DFT results

We ran GGA-PBEsol on GeBiF₅ (space group C2/c, monoclinic) (lattice parameters set to SnBiF₅ values) and found that its lowest optical phonon at the zone centre (negative if imaginary) is -205.6 cm⁻¹, its mean electronic relative permittivity is 2.997 and its long-wavelength refractive index (mean over directions) is 1.731.
We ran HSE06 hybrid DFT on Cu2ZnSiSe3S (space group Cm) and found that its calculated band gap is 1.78 eV.
We ran PBEsol+SOC on a (112̄0) slab of RbNdS₂ (space group R3̄m, rhombohedral) (4.1 Å thick) and found that its magnetic moment is 0.74 μB per atom.
We ran r²SCAN+rVV10 on Cd2SeS (space group I-42d) and found that its bulk modulus is 58 GPa.
When CuHgPCl (space group C2/m, monoclinic) is calculated with r²SCAN+rVV10, the volume is 22.1 Å³ per atom.
When HfSiGe₂O₈ (space group Cmmm, orthorhombic) is calculated with GGA-PBEsol, the electron effective mass is 0.33 electron masses.
We ran r²SCAN with HSE06 band edges on Ni vacancy in SrNiF6 (space group R-3m) (remark: further charges may be stable) and found that its zero phonon line (hole capture at charge -2) is 2.90 eV, its relaxation energy (hole capture at charge -2) is 0.69 eV, its mean phonon energy (hole capture at charge -2) is 34 meV, its lower bound on the Huang Rhys factor (hole capture at charge -2) is 20.3, its classical barrier to nonradiative capture (hole capture at charge -2) is 1.76 eV and its emission peak if radiative (hole capture at charge -2) is 2.21 eV.
We ran r2SCAN meta-GGA on La4MgCo (space group F-43m) and found that its field gradient Vzz (Mg) is -0.09 ×10²¹ V/m², its field gradient's asymmetry (Mg) is 0.00, its quadrupole coupling size (Mg) is 0.426 MHz, its highest NQR line (Mg) is 0.128 MHz, its field gradient Vzz (Co) is 4.94 ×10²¹ V/m² and its field gradient's asymmetry (Co) is 0.00.
When ZnMn₂TiO₆ (space group R3, rhombohedral) (+0.75% equibiaxial strain in (0001)) is calculated with HSE06 hybrid DFT, the volume is 10.4 Å³ per atom.
We ran r2SCAN meta-GGA on a (100) slab of alpha-ZnP₂O₆ (terminated by half a plane of Zn, with O beneath, from the bulk band edges) and found that its surface electron affinity is 1.41 eV.
We ran HSE06 + spin-orbit coupling on orthorhombic PdSe2 (space group Pbca) and found that its undoped Seebeck coefficient (300 K) is -240 μV/K, its undoped Seebeck coefficient (600 K) is -127 μV/K and its undoped Seebeck coefficient (900 K) is -76 μV/K.
We ran r2SCAN meta-GGA on CaSc2Au3 (space group P4/mmm) and found that its wavelength (dip in reflectance) is 520 nm and its reflectance (dip in reflectance) is 32 %.
We ran r2SCAN meta-GGA on MnPt₅ (space group Cmmm, orthorhombic) and found that its unscreened plasma energy of free electrons is 5.43 eV, its least unscreened plasma energy over polarisations is 4.63 eV, its plasmonic quality −ε1/ε2 at 633 nm is 0.43, its sunlight absorbed by an opaque piece is 29 %, its daylight through a 10 nm film is 17 % and its width of hyperbolic range is 0.00 eV.
We ran PET-MAD-S 1.6 (machine-learned potential) on Hf₃Ta₂WN₆ (space group P3m1, trigonal) (uniaxial [112̄0] strain of -3%) and found that its energy relative to the unstrained cell is 14.62 meV/atom and its uniaxial stress, positive in tension is -14.77 GPa.
We ran HSE06 hybrid DFT on CaMnOS (space group Pnma, orthorhombic) and found that its calculated least direct gap is 3.72 eV.
We ran r²SCAN, against HSE06's band edges on a substitutional Cd impurity at the Al site (Cd_Al) in monoclinic AlNbO₄ and found that its defect's acceptor level, above the valence-band top is 1.70 eV and its defect's deepest level, from the nearer band edge is 1.70 eV.
We ran r2SCAN meta-GGA on Hf3Ti7Ga3Sb3 (space group P-62m) and found that its colour CIELAB (L*) is 78, its colour CIELAB (a*) is -1, its colour CIELAB (b*) is 9 and its colour CIELAB (C*) is 9.
When RbBrF₂ (space group R3̄m, rhombohedral) (-2.25% equibiaxial strain in (0001), other strain components zero) is calculated with HSE06 hybrid DFT (remark: without LO-TO splitting), the highest zone-center phonon is 482 cm⁻¹.
We ran HSE06 hybrid DFT on Cu₂CdSnTe₂S₂ (space group C2, monoclinic) and found that its calculated band gap is 0.91 eV.
We ran HSE06 hybrid DFT on a substitutional Zr impurity at the Y site (Zr_Y) in YScO₃ (space group P6₃cm, hexagonal) (position 2a, x/a = 0, y/b = 0, z/c = 0) (remark: further charges may be stable) and found that its transition level above valence band (+1/0) is 4.54 eV and its transition level below conduction band (+1/0) is 0.34 eV.
We ran r2SCAN meta-GGA on Ba₂PdZn₃Ge₄ (space group P4̄m2, tetragonal) and found that its states at the Fermi level is 0.37 per eV per atom.
When body-centered tetragonal In(110)/hexagonal MgB₂(101̄0), lattice match 3 is calculated with r²SCAN+rVV10, the work of separation is 1.62 J/m², the shortest distance across is 2.32 Å and the contact potential is -0.666 eV.
We ran r²SCAN with HSE06 band edges on a substitutional Fe impurity at the Ga site (Fe_Ga) in monoclinic Ga₂O₃ (atomic position 4i: 0.34, 0, 0.19) and found that its transition level above valence band (+2/+1) is 0.81 eV, its transition level below conduction band (+2/+1) is 3.37 eV, its transition level above valence band (+1/0) is 1.36 eV, its transition level below conduction band (+1/0) is 2.82 eV, its transition level above valence band (0/-1) is 3.99 eV and its transition level below conduction band (0/-1) is 0.19 eV. As measured, Ga2O3 (β, C2/m) has a defect level below the conduction band of 0.8 eV (single crystal, for Fe, acceptor, Fe on Ga site, E2 electron trap, approximate).
We ran r²SCAN+rVV10 on C₁₈H₂₄CuN₁₂O₁₀V₂ (space group P1̄, triclinic) and found that its electrons per atom (filled shells, Cu 3d) is 9.3, its band centre from the valence band top (filled shells, Cu 3d) is -2.10 eV, its electrons per atom (filled shells, V 3d) is 3.0, its band centre from the valence band top (filled shells, V 3d) is -3.67 eV, its electrons per atom (filled shells, C 2p) is 2.7 and its band centre from the valence band top (filled shells, C 2p) is -5.46 eV.
When HgSbF₆ (space group P4₂/mcm, tetragonal) is calculated with r2SCAN meta-GGA, the volume is 16.2 Å³ per atom.
When CuInZrS3 (space group P21/m) is calculated with r2SCAN meta-GGA, the elastic constant (C46) is 7.0 GPa.
We ran SCAN on MgAlGaSe₄ (space group P222, orthorhombic) ((1,1) superlattice) and found that its electron effective mass is 0.22 electron masses.
When Zr2Co3Si (space group P63/mmc) is calculated with r2SCAN meta-GGA, the plasma frequency is 3.18 eV, the rms Fermi velocity is 2.68 ×10⁵ m/s, the resistivity times mean free path is 13.9 ×10⁻¹⁶ Ω m², the lowest plasma frequency is 2.59 eV, the highest plasma frequency is 4.10 eV and the resistivity times mean free path along best axis is 8.42 ×10⁻¹⁶ Ω m².
When beta-CuB₄O₇ is calculated with r²SCAN+U, the density is 4.07 g/cm³ and the energy above competing phases is 22 meV/atom.
We ran r2SCAN meta-GGA on LaMgIn₂ (space group Fm3̄m, cubic) and found that its states at the Fermi level is 0.50 per eV per atom.
When NaCuO (space group I4/mmm, tetragonal) is calculated with r2SCAN meta-GGA, the field gradient Vzz (Na) is -1.51 ×10²¹ V/m², the field gradient's asymmetry (Na) is 0.71, the quadrupole coupling size (Na) is 3.78 MHz, the highest NQR line (Na) is 2.05 MHz, the field gradient Vzz (Cu) is -8.75 ×10²¹ V/m² and the field gradient's asymmetry (Cu) is 0.11.
When CuCdAlTe₃ (space group Cm, monoclinic) is calculated with HSE06 + spin-orbit coupling, the undoped conductivity over relaxation time (900 K) is 0.00086 ×10¹⁸ per Ω m s.